DFT results

Q: What does r2SCAN+rVV10 give for Ca5Sb4 (space group Cmce, #64)?
A: The Sb 5s orbital occupancy per atom is 1.8, the mean energy of the filled antimony 5s states measured from the valence band edge is -8.95 eV, the Sb 5p orbital occupancy per atom is 4.7 and the mean energy of the filled antimony 5p states measured from the valence band edge is -2.10 eV.

Task: estimate the r2SCAN result for LaRuGa (space group C2/m).
Answer: La 5d orbital occupancy per atom 2.2, barycentre of the filled part of the La 5d band referenced to the Fermi energy -2.29 eV, La 4f orbital occupancy per atom 0.3, barycentre of the filled part of the La 4f band referenced to the Fermi energy -1.52 eV, Ru 4d orbital occupancy per atom 7.4 and barycentre of the filled part of the Ru 4d band referenced to the Fermi energy -2.08 eV

Q: What does r2SCAN give for HfZr3S6 (space group C2/m, #12)?
A: The atomic volume is 20.3 Å^3/atom.

Q: What does r2SCAN give for Ta7Fe3B8 (space group P6/mmm)?
A: The K0 is 281 GPa.

Task: estimate the r2SCAN result for PbZn2F6 (space group P-31m, #162).
Answer: r2SCAN band gap without spin-orbit coupling 4.58 eV

Q: What does PBEsol give for Zr8Si3Ge (space group P422, #89)?
A: The K0 is 133 GPa.

Task: estimate the r2SCAN result for Ti3NbPd8 (space group C2/m, #12) (remark: doubtful: this method may have relaxed the cell to another structure than the given one).
Answer: formation energy per atom -0.60 eV per atom

Q: What does r2SCAN+U give for Li4CoFeO6 (space group P1, #1)?
A: The separation of the two highest valence bands in the VBM spin channel is 0.56 eV.

Task: estimate the r2SCAN result for YNiRh (space group Imma, #74).
Answer: unscreened Drude ħω_p 3.85 eV, minimum unscreened plasma energy over polarizations 3.55 eV, lowest plasmon energy 10.04 eV, localised surface plasmon Q factor (−ε1/ε2) for 633 nm light 0.05, αs (opaque sample) 37 % and fraction of daylight transmitted by a 10-nm-thick film 19 %

Q: What does r2SCAN give for Y3NiGa3Ge2 (space group P-62m, #189)?
A: The modulus of rigidity (G) is 49.5 GPa, the Young's modulus of elasticity is 125 GPa, the Poisson's ratio ν is 0.26, the ρ_calc is 6.53 g/cm³, the B is 87.9 GPa and the A^U is 1.1.

Task: estimate the r2SCAN0 result for Sn2GeSi (space group P-4m2, #115) (at a pressure of 8 GPa).
Answer: calculated Eg 1.34 eV

Task: estimate the r2SCAN+rVV10 with HSE06 band edges result for Ia-3 Dy2O3(110) on Fd-3m C(100) (remark: 4f levels left out).
Answer: valence band lineup (Dy2O3 measured from C) -2.24 eV and conduction band lineup (Dy2O3 measured from C) -2.06 eV